Compound, Symmetry, Functional, Remark, Result
tetragonal Cu₂BaAsP, "I4mm, tetragonal", r2SCAN, -, unit cell volume (Z = 2) 200.7 Å³
rhombohedral ZnRh₂Sr, "R-3m, rhombohedral", PBEsol, -, unit cell volume (hexagonal axes) 260.7 Å³; number of formula units Z 3
tetragonal AuFr₅O₂Te, "P4/mmm, tetragonal", r²SCAN+rVV10, -, unit cell volume (9 atoms) 360.9 Å³
YCuAlP, Pmmn, r²SCAN+rVV10, -, conventional cell volume 1490 Å³; number of formula units Z 20
tetragonal NiV₇, "I4/mmm, tetragonal", r2SCAN, -, unit cell volume (Z = 2) 205.1 Å³
trigonal GeSi₂, "P-3m1, trigonal", PBEsol, -, unit cell volume 125.0 Å³; number of formula units Z 2
Sn2Ge3SeTe4, Imm2, r2SCAN, -, unit cell volume 583.3 Å³; number of formula units Z 2; volume per atom 29.17 Å³
tetragonal WNi, "P4/mmm, tetragonal", r2SCAN, -, unit cell volume (Z = 1) 26.16 Å³
tetragonal NbCs₃O₈, "I-42m, tetragonal", revTPSS, -, volume of the conventional unit cell (Z = 2) 470.2 Å³
LiNbO3-type FeScO3, R3c, PBE, -, cell volume V (hexagonal axes) 330.9 Å³; number of formula units Z 6; volume per atom 11.03 Å³
Bi2O2Se, I4/mmm, PET-OMAD-S (machine-learned potential), -, cell volume (10 atoms) 181.9 Å³; volume per atom 18.19 Å³
monoclinic ZrCaN₂, "C2/c, monoclinic", r2SCAN, -, unit cell volume 422.4 Å³; number of atoms in the cell 32
AgAu5Se3, P63/mcm, r²SCAN+rVV10, -, unit cell volume 378.0 Å³; number of formula units Z 2
rhombohedral GaInMnO₄, "R3m, rhombohedral", PBE, not the ground state, volume of the conventional unit cell (hexagonal axes) 262.6 Å³; number of atoms in the cell 21; volume per atom 12.51 Å³
R8 elemental silicon, -, PBEsol, -, cell volume (hexagonal axes) 427.5 Å³; number of atoms in the cell 24
orthorhombic MoK₃N₃, "Cmcm, orthorhombic", SCAN, -, unit-cell volume 547.4 Å³; number of formula units Z 4; volume per atom 19.55 Å³
Nb2Ru5GeB2, P4/mbm, r2SCAN, -, conventional cell volume 254.6 Å³; number of formula units Z 2; volume per atom 12.73 Å³
trigonal CdPb₂Se₂Te, "P-3m1, trigonal", PBEsol, -, cell volume V 166.5 Å³; number of atoms in the cell 6
Na2AlSi3O8(OH), P-1, r2SCAN, -, unit cell volume (32 atoms) 397.4 Å³; volume per atom 12.42 Å³
rhombohedral W₅Al₂, "R-3m, rhombohedral", OFR2, -, "unit-cell volume (hexagonal axes, 21 atoms) 324.0 Å³"
hexagonal AgIr, "P-6m2, hexagonal", PBE, -, volume of the unit cell (Z = 1) 31.73 Å³
monoclinic LaAcRb₂Se₄, "P2/m, monoclinic", r2SCAN, -, unit-cell volume 283.9 Å³; number of formula units Z 1; volume per atom 35.49 Å³
SrAl4, I4/mmm, r2SCAN, -, conventional cell volume (10 atoms) 221.8 Å³
monoclinic AlGa₃As₄, "Cm, monoclinic", GFN1-xTB (tight binding), -, unit cell volume 374.6 Å³; number of formula units Z 2; volume per atom 23.41 Å³